According to r2SCAN+U, Li4FeVTe2O12 (space group P1) has a number of electrons in occupied 5p states per Te atom of 1.2, an occupied Te 5p band centre relative to the VBM of -5.62 eV, a number of electrons in occupied 2p states per O atom of 5.1 and an occupied O 2p band centre relative to the VBM of -2.58 eV.

At the r2SCAN level, Ga4As3P (space group P-43m) shows a number of electrons in occupied 4s states per Ga atom of 1.0, an occupied Ga 4s band centre relative to the VBM of -7.06 eV, a number of electrons in occupied 4p states per Ga atom of 1.8, a number of electrons in occupied 4s states per As atom of 1.4, an occupied As 4s band centre relative to the VBM of -10.99 eV and a number of electrons in occupied 4p states per As atom of 3.6.

According to r2SCAN, LaMn6Ge6 (space group Amm2) has a number of electrons in occupied 5d states per La atom of 2.6, a DOS-weighted average of E − EF over occupied La 5d states of -3.25 eV, a number of electrons in occupied 4f states per La atom of 0.2, a DOS-weighted average of E − EF over occupied La 4f states of -2.09 eV, a number of electrons in occupied 3d states per Mn atom of 5.7 and a DOS-weighted average of E − EF over occupied Mn 3d states of -2.95 eV.

At the r2SCAN level, Sr2Cu3ZnGa4 (space group P-4m2) shows a number of electrons in occupied 4p states per Ga atom of 2.7 and a DOS-weighted average of E − EF over occupied Ga 4p states of -2.34 eV.

At the r2SCAN level, Ga10Si2O19 (space group Cmc21) shows a number of electrons in occupied 4s states per Ga atom of 0.5, an occupied Ga 4s band centre relative to the VBM of -6.17 eV, a number of electrons in occupied 4p states per Ga atom of 0.7, an occupied Ga 4p band centre relative to the VBM of -3.91 eV, a number of electrons in occupied 3p states per Si atom of 0.9 and an occupied Si 3p band centre relative to the VBM of -5.00 eV.

At the r2SCAN level, Ta4GaC2 (space group Cmcm) shows a number of electrons in occupied 5d states per Ta atom of 3.9, a DOS-weighted average of E − EF over occupied Ta 5d states of -3.45 eV, a number of electrons in occupied 4s states per Ga atom of 1.1, a DOS-weighted average of E − EF over occupied Ga 4s states of -7.82 eV, a number of electrons in occupied 4p states per Ga atom of 2.5 and a DOS-weighted average of E − EF over occupied Ga 4p states of -3.51 eV.

At the r2SCAN level, Ca5Ge3 (space group I4/mcm) shows a number of electrons in occupied 4s states per Ge atom of 1.7, a DOS-weighted average of E − EF over occupied Ge 4s states of -7.58 eV, a number of electrons in occupied 4p states per Ge atom of 4.2 and a DOS-weighted average of E − EF over occupied Ge 4p states of -1.34 eV.

At the r2SCAN level, Ag2Au4Al (space group Cmmm) shows a number of electrons in occupied 4d states per Ag atom of 9.9, a DOS-weighted average of E − EF over occupied Ag 4d states of -4.53 eV, a number of electrons in occupied 5d states per Au atom of 9.7, a DOS-weighted average of E − EF over occupied Au 5d states of -4.85 eV, a number of electrons in occupied 3p states per Al atom of 2.5 and a DOS-weighted average of E − EF over occupied Al 3p states of -5.27 eV.

At the r2SCAN+U+rVV10 level, TlMo2O2Cl7 (space group P-1) shows a number of electrons in occupied 2p states per O atom of 4.3, an occupied O 2p band centre relative to the VBM of -4.04 eV, a number of electrons in occupied 3p states per Cl atom of 5.4 and an occupied Cl 3p band centre relative to the VBM of -2.22 eV.

At the r2SCAN level, Gd3NbO7 (space group P-1) shows a number of electrons in occupied 2p states per O atom of 4.9 and an occupied O 2p band centre relative to the VBM of -2.09 eV.

At the r2SCAN+rVV10 level, CsLiPaTe3 (space group P21/m) shows a number of electrons in occupied 5p states per Cs atom of 6.0, an occupied Cs 5p band centre relative to the VBM of -9.03 eV, a number of electrons in occupied 6d states per Pa atom of 2.5, a number of electrons in occupied 5f states per Pa atom of 1.8, an occupied Pa 5f band centre relative to the VBM of -0.72 eV and a number of electrons in occupied 5s states per Te atom of 1.7.

According to r2SCAN, Co2RuGaC (space group P4/mmm) has a number of electrons in occupied 4p states per Ga atom of 2.3, a DOS-weighted average of E − EF over occupied Ga 4p states of -4.18 eV, a number of electrons in occupied 2p states per C atom of 3.3 and a DOS-weighted average of E − EF over occupied C 2p states of -6.15 eV.